Within DFT (PBE), MgScSe2I (I-4m2) is found to have a volume of the conventional unit cell of 302.0 Å³ and a number of atoms in the cell of 10.
Ba$_{3}$CeS$_{7}$ (Imm2, No. 44) was studied in r²SCAN+rVV10, where its unit cell volume equals 607.2 Å³ and its number of atoms in the cell equals 22.
Eu$_{3}$Pd$_{5}$Si (Imma, No. 74) was studied in PBE+U, where its unit cell volume (36 atoms) equals 770.0 Å³.
LaY$_{3}$Hf$_{3}$ZrO$_{14}$ (R-3m, No. 166) was studied in DFT (PBEsol), where its cell volume (hexagonal axes, 66 atoms) equals 862.6 Å³.